{"compound": "alpha-lead orthovanadate", "space_group": "C2", "method": "r2SCAN", "unit cell volume [Å³]": 397.8, "number of formula units Z": 2}
{"compound": "Na2KAs", "space_group": "Immm", "method": "r2SCAN", "unit cell volume [Å³]": 197.2, "number of atoms in the cell": 8}
{"compound": "GaAl2P3", "space_group": "C2/m", "method": "r2SCAN", "unit cell volume (12 atoms) [Å³]": 195.9, "volume per atom [Å³]": 16.32}
{"compound": "arsenopyrite-type FeAsSe", "method": "HSE06", "unit cell volume (12 atoms) [Å³]": 184.5}
{"compound": "AuCu3-type YIn3", "space_group": "Pm-3m", "method": "PBEsol", "unit cell volume [Å³]": 94.41, "number of atoms in the cell": 4}
{"compound": "SnCaNa2Te4", "space_group": "I-42m", "method": "r2SCAN+rVV10", "unit cell volume [Å³]": 499.0, "number of formula units Z": 2}
{"compound": "Pd4Si", "space_group": "Cmmm", "method": "PBEsol", "unit cell volume [Å³]": 148.6, "number of formula units Z": 2}
{"compound": "AlYLa2O6", "space_group": "Pm", "method": "PBE", "unit cell volume [Å³]": 172.6, "number of atoms in the cell": 10}
{"compound": "NiPt2Pd3Fe2", "space_group": "Amm2", "method": "PET-OMat-S (machine-learned potential)", "unit cell volume (16 atoms) [Å³]": 225.0}
{"compound": "IrMnB4", "space_group": "Pmm2", "method": "PBE", "unit cell volume [Å³]": 51.79, "number of atoms in the cell": 6}
{"compound": "Sn2Au2MgY", "space_group": "P-4m2", "method": "r2SCAN", "unit cell volume [Å³]": 143.2, "number of formula units Z": 1}
{"compound": "HfRb2F4Br2", "space_group": "C2/m", "method": "r2SCAN", "unit cell volume (18 atoms) [Å³]": 440.9}
{"compound": "CeCaRb2O4", "space_group": "P2/m", "method": "r2SCAN", "unit cell volume (Z = 1) [Å³]": 141.4}
{"compound": "CeCm(PO4)2", "space_group": "I-4m2", "method": "r2SCAN+U", "unit cell volume (24 atoms) [Å³]": 317.0}
{"compound": "AlLa3Ge", "space_group": "Pm-3m", "method": "PBEsol", "unit cell volume [Å³]": 180.0, "number of formula units Z": 1}
{"compound": "scandium bromide", "space_group": "Pm-3m", "method": "AM05", "unit cell volume (Z = 1) [Å³]": 145.2}
{"compound": "Mn3AlC", "space_group": "Pnma", "method": "r2SCAN", "unit cell volume [Å³]": 234.6, "number of atoms in the cell": 20}
{"compound": "Bi5SbS3Te6", "space_group": "Cm", "method": "PET-OMAD-S+D3(BJ) (machine-learned potential)", "unit cell volume (Z = 2) [Å³]": 869.0}
{"compound": "PtPd2CoS6", "space_group": "R-3", "method": "PBEsol", "unit cell volume (hexagonal axes, Z = 3) [Å³]": 498.7}
{"compound": "Sr4AuAg3", "space_group": "Pmm2", "method": "vdW-DF2", "unit cell volume [Å³]": 260.7, "number of atoms in the cell": 8}
{"compound": "VRb2Ge3O9", "space_group": "P6_3/m", "method": "PBE+U", "unit cell volume [Å³]": 460.2, "number of formula units Z": 2, "volume per atom [Å³]": 15.34}
{"compound": "PtGe", "space_group": "F-43m", "method": "CHGNet 0.3.0 (machine-learned potential)", "unit cell volume (8 atoms) [Å³]": 179.9, "volume per atom [Å³]": 22.49}
{"compound": "Ni2La2O5", "space_group": "P4/mmm", "method": "r2SCAN+U", "unit cell volume [Å³]": 111.9, "number of formula units Z": 1}
{"compound": "Zn2AgSc4Mg", "space_group": "C2/m", "method": "MACE-MPA-0 (machine-learned potential)", "unit cell volume [Å³]": 322.6, "number of atoms in the cell": 16}
{"compound": "CaCsSb", "space_group": "P4/nmm", "method": "PBEsol", "unit cell volume (6 atoms) [Å³]": 251.3, "volume per atom [Å³]": 41.88}
{"compound": "C7H19IN2", "space_group": "P2_1", "method": "r2SCAN+rVV10", "unit cell volume [Å³]": 528.4, "number of formula units Z": 2}
{"compound": "TlHI2", "space_group": "I4/mcm", "method": "TPSS", "unit cell volume [Å³]": 554.6, "number of atoms in the cell": 16}
{"compound": "AgKO", "space_group": "I4/mmm", "method": "r2SCAN", "unit cell volume [Å³]": 527.0, "number of formula units Z": 8}
{"compound": "Sr2Zn3O5", "space_group": "Immm", "method": "HSE06", "unit cell volume (Z = 2) [Å³]": 259.5}
{"compound": "LaCaS2", "space_group": "P4/mmm", "method": "PET-OMAD-S (machine-learned potential)", "unit cell volume (Z = 1) [Å³]": 93.83, "volume per atom [Å³]": 23.46}
{"compound": "NbTa5As2P4", "space_group": "P1", "method": "r2SCAN", "unit cell volume [Å³]": 195.6, "number of formula units Z": 1}
{"compound": "CuLiPd6Pt4", "space_group": "I4/mmm", "method": "BEEF-vdW", "unit cell volume [Å³]": 363.7, "number of formula units Z": 2, "volume per atom [Å³]": 15.15}